First-principles data

AsCuO₂ (P1̄) / r²SCAN+D3(BJ) / conventional cell volume (8 atoms): 109.6 Å³
SSeZn₂ (Pmn2₁) / PBE / conventional cell volume: 174.6 Å³ / number of formula units Z: 2
N₈VW₇ (P3m1) / PET-MAD-S 1.6 (machine-learned potential) / conventional cell volume: 159.3 Å³ / number of atoms in the cell: 16 / volume per atom: 9.956 Å³
YCu2 (Imma) / PBE / conventional cell volume (12 atoms): 216.7 Å³ / volume per atom: 18.06 Å³